At the r2SCAN+rVV10 level, FeC6N2H4Br2 (space group Pmc21) shows a mean Bader charge (Fe) of 1.35 e, a mean Bader charge (C) of 0.36 e, a mean Bader charge (N) of -1.34 e, a mean Bader charge (H) of 0.11 e and a mean Bader charge (Br) of -0.63 e.
At the r2SCAN meta-GGA level, Pt9RhNi2 (space group P4/mmm) shows a mean Bader charge (Ni) of 0.55 e, a mean Bader charge (Rh) of 0.30 e and a mean Bader charge (Pt) of -0.16 e.
At the r2SCAN meta-GGA level, NiFeP6 (space group C2/m) shows a mean Bader charge (Fe) of 0.31 e, a mean Bader charge (Ni) of 0.17 e and a mean Bader charge (P) of -0.08 e.
At the r2SCAN+U level, Ca2MnO4 (space group Pbam) shows a mean Bader charge (Ca) of 1.55 e, a mean Bader charge (Mn) of 1.98 e and a mean Bader charge (O) of -1.27 e.
According to r2SCAN meta-GGA, SnGaPdIrSr (space group P4/nmm) has a mean Bader charge (Sr) of 1.42 e, a mean Bader charge (Ir) of -1.02 e, a mean Bader charge (Pd) of -0.99 e, a mean Bader charge (Ga) of 0.37 e and a mean Bader charge (Sn) of 0.21 e.
According to r2SCAN meta-GGA, Al7Mo4Ce4C3 (space group P-1) has a mean Bader charge (Ce) of 1.20 e, a mean Bader charge (Mo) of 0.50 e, a mean Bader charge (Al) of -0.32 e and a mean Bader charge (C) of -1.50 e.
At the r2SCAN meta-GGA level, AlPd5Si (space group P4/mmm) shows a mean Bader charge (Pd) of -0.54 e, a mean Bader charge (Al) of 1.72 e and a mean Bader charge (Si) of 0.98 e.
According to r2SCAN+U, Ba2Ti2F11 (space group P3221) has a mean Bader charge (Ba) of 1.77 e, a mean Bader charge (Ti) of 2.40 e and a mean Bader charge (F) of -0.76 e.
At the r2SCAN meta-GGA level, Zn2Rh3Ba (space group P6/mmm) shows a mean Bader charge (Ba) of 1.24 e, a mean Bader charge (Rh) of -0.58 e and a mean Bader charge (Zn) of 0.24 e.
At the r2SCAN+rVV10 level, Ba2Ge2Te5 (space group Pna21) shows a mean Bader charge (Ba) of 1.41 e, a mean Bader charge (Ge) of 0.34 e and a mean Bader charge (Te) of -0.70 e.
At the r2SCAN+U level, FeBiSr2O5 (space group Cmc21) shows a mean Bader charge (Sr) of 1.60 e, a mean Bader charge (Bi) of 1.79 e, a mean Bader charge (Fe) of 1.73 e and a mean Bader charge (O) of -1.34 e.
According to r2SCAN meta-GGA, Zr6AgN4 (space group Cmcm) has a mean Bader charge (Ag) of -1.96 e, a mean Bader charge (Zr) of 1.64 e and a mean Bader charge (N) of -1.97 e.
According to r2SCAN meta-GGA, La2Mo2C3 (space group P21/c) has a mean Bader charge (La) of 1.42 e, a mean Bader charge (Mo) of 1.00 e and a mean Bader charge (C) of -1.61 e.
According to r2SCAN+rVV10, Bi4Mg2Sr3Li2 (space group P-3m1) has a mean Bader charge (Li) of 0.85 e, a mean Bader charge (Sr) of 1.39 e, a mean Bader charge (Mg) of 1.52 e and a mean Bader charge (Bi) of -2.23 e.
According to r2SCAN meta-GGA, hcp platinum has a mean Bader charge (Pt) of 0.00 e.
According to r2SCAN+U, Cd3V4P6O24 (space group P-1) has a mean Bader charge (Cd) of 1.45 e, a mean Bader charge (V) of 2.04 e, a mean Bader charge (P) of 3.88 e and a mean Bader charge (O) of -1.49 e.